First-principles data

formula	space group	case	method	remark	result
C49 ZrSi2 (021)/rhombohedral BiI3 (01-12)	-	-	r2SCAN+rVV10	-	minimum interfacial distance 2.57 Å; interface dipole -0.0400 eV
AuS2Cl	C2221	on the lattice of AuS2Br	PET-OMat-S+D3(BJ) (machine-learned potential)	-	softest optical mode frequency at q = 0 (negative if unstable) 47.74 1/cm
C17H21NO	P-1, No. 2	-	r2SCAN+rVV10	-	absolute value of the nuclear quadrupole coupling constant of nitrogen 3.84 MHz; highest nuclear quadrupole resonance frequency of nitrogen 2.99 MHz
Cu2As(100) slab	P4/nmm, No. 129	Cu2As-terminated, with Cu2As beneath	r2SCAN meta-GGA	-	E_vac − EF 4.93 eV
Sr2ScHfAs4	P2/m, No. 10	-	r2SCAN+rVV10	-	absolute value of the nuclear quadrupole coupling constant of hafnium 239 MHz; highest nuclear quadrupole resonance frequency of hafnium 46.9 MHz
BaPdHfSe3	Cmcm, No. 63	-	r2SCAN meta-GGA	-	theoretical direct band gap with SOC 0.10 eV
MnCuAuZn	F-43m, No. 216	-	r2SCAN meta-GGA	-	Drude plasma energy ħΩ_p 7.75 eV; rms Fermi velocity ⟨v_F²⟩^(1/2) 9.59 ×10⁵ m/s; resistivity–mean free path product (ρλ) 8.42 ×10⁻¹⁶ Ω m²; current spin polarisation P 38 %
Nb5As3	Pnma, No. 62	-	r2SCAN meta-GGA	-	44 component of the elastic stiffness tensor in Voigt notation 112 GPa; 55 component of the elastic stiffness tensor in Voigt notation 74.7 GPa; 66 component of the elastic stiffness tensor in Voigt notation 111 GPa
SrTcO3	C2/m, No. 12	Tc-site Bi (BiTc), substitution level 1/6	DFT-LDA	doubtful: it includes the strain energy of another functional's geometry	ΔE_sub 4.02 eV
arsenic substituted for germanium or silicon at the interface of Si0.5Ge0.5 grown on Si(110)	-	0.6 × 10¹⁴ atoms per square centimeter	r2SCAN meta-GGA	the alloy is an ordered stand-in	impurity energy at the interface relative to the Si interior -0.01 eV; energy to transfer the dopant from the Si0.5Ge0.5 interior to the interface 0.03 eV
Mg3Cd2S5	R3m	-	rev-vdW-DF2	-	average volume per atom 20.7 A^3/atom
LiNi4Cd	F-43m, No. 216	-	r2SCAN meta-GGA	-	3d orbital population per Ni atom (occupied states) 8.9; occupied Ni 3d band center relative to the Fermi level -1.79 eV; 4d orbital population per Cd atom (occupied states) 10; occupied Cd 4d band center relative to the Fermi level -8.89 eV